DFT results

| Formula | Space group | Theory | Result |
|---|---|---|---|
| BaMgS₂ | Pnma | r2SCAN | cell volume 402.2 Å³; number of formula units Z 4 |
| M'-type GdTaO₄ | - | MACE-MPA-0 (machine-learned potential) | cell volume 156.2 Å³; number of formula units Z 2; volume per atom 13.02 Å³ |
| Ba2PtIrSb2 | P-6m2 | LDA | cell volume (6 atoms) 166.8 Å³ |
| Zn₃SSeTe | Imm2 | PBE | cell volume 290.6 Å³; number of atoms in the cell 12 |
| Mg₂NiTi₅N₈ | C2/m | r2SCAN | cell volume 644.5 Å³; number of formula units Z 4 |
| Mn13Ge2 | P-3m1 | r2SCAN | cell volume 220.8 Å³; number of formula units Z 1 |
| InAl₃SbAs₃ | P3m1 | PBEsol | cell volume 206.0 Å³; number of formula units Z 1 |
| wurtzite InP | - | PET-MAD-S 1.6 (machine-learned potential) | cell volume 102.9 Å³; number of formula units Z 2 |
| C11H13BrN2O2S2 | P-1 | r2SCAN+rVV10 | cell volume (Z = 2) 666.5 Å³ |
| AgAsSe₂ | R3m | r2SCAN | cell volume (hexagonal axes, 12 atoms) 260.9 Å³ |
| La2NiMnO6 | P-1 | r2SCAN+U | cell volume 366.3 Å³; number of formula units Z 3; volume per atom 12.21 Å³ |
| Cu₂SiO₄ | I4̄2m | r2SCAN | cell volume 159.5 Å³; number of formula units Z 2; volume per atom 11.39 Å³ |